Calculated properties

In7PAs4Sb2 [R3m, #160] by DFT-PBEsol => cell volume (hexagonal axes) 1242 Å³, number of atoms in the cell 42
Na2MnFeO4 [P2/m, #10] by r2SCAN+U => unit cell volume (Z = 1) 85.20 Å³
Ni5Al2In [Cmmm] by DFT-PBEsol => unit-cell volume (16 atoms) 194.8 Å³, volume per atom 12.17 Å³
SbS [P2_1/c, #14] by r2SCAN+rVV10 => unit cell volume 928.6 Å³, number of formula units Z 16, volume per atom 29.02 Å³
La3Pd3Sb4 [I-43d] by r2SCAN+rVV10 => unit cell volume 998.4 Å³, number of formula units Z 4
CsRbHg2F8 [I-4, #82] by DFT-r2SCAN => volume of the unit cell (24 atoms) 431.0 Å³
AuNbSe4 [P2/m, #10] by r2SCAN+rVV10 => unit cell volume 295.1 Å³, number of formula units Z 2
Si2GeC [P-4m2, #115] by PW91 => volume of the unit cell (Z = 1) 61.63 Å³
In4GaP3Bi2 [Imm2, #44] by DFT-r2SCAN => volume of the conventional unit cell 583.4 Å³, number of atoms in the cell 20
Pt5B2 [C2/m, #12] by DFT-r2SCAN => unit cell volume 184.2 Å³, number of atoms in the cell 14
HfTiNbN3 [Imm2, #44] by DFT-PBEsol => conventional cell volume 125.3 Å³, number of atoms in the cell 12
AuInSe2 [I4/mcm] by DFT-PBE => cell volume 380.4 Å³, number of atoms in the cell 16
La2CdS4 [Fd-3m, #227] by DFT (LDA) => unit cell volume (56 atoms) 1547 Å³
CoTi2P2Cl2 [Cm, #8] by DFT-PBEsol => conventional cell volume 237.1 Å³, number of atoms in the cell 14
Ca9Bi3N2 [P-3m1, #164] by r2SCAN+rVV10 => unit cell volume (14 atoms) 358.4 Å³, volume per atom 25.60 Å³
TaNbS2 [P-31m] by DFT-HSE06 => unit-cell volume 182.0 Å³, number of formula units Z 3, volume per atom 15.17 Å³
V5W5Cr2 [C2/m] by DFT-r2SCAN => volume of the conventional unit cell 337.7 Å³, number of formula units Z 2
LiGe2P3 [Imm2, #44] by DFT-PBEsol => unit cell volume (Z = 2) 241.9 Å³, volume per atom 20.16 Å³
Ni2STe [P-4m2] by DFT-PBEsol => conventional cell volume 71.95 Å³, number of formula units Z 1
Cs2Bi2Re2O11 [P3] by DFT-r2SCAN => unit cell volume (17 atoms) 381.0 Å³
Np2Cu4As5 [I4/mmm, #139] by DFT-r2SCAN => conventional cell volume 398.6 Å³, number of formula units Z 2
PtAu [P-3m1, #164] by PET-OMAD-S (machine-learned potential) => conventional cell volume 63.92 Å³, number of formula units Z 2
Sn2BiScSe2S3 [Cm, #8] by PET-OMat-S (machine-learned potential) => conventional cell volume 492.9 Å³, number of atoms in the cell 18
Zr2Pt3 [I4/mmm, #139] by PET-MAD-S 1.6 (machine-learned potential) => unit cell volume 181.5 Å³, number of formula units Z 2, volume per atom 18.15 Å³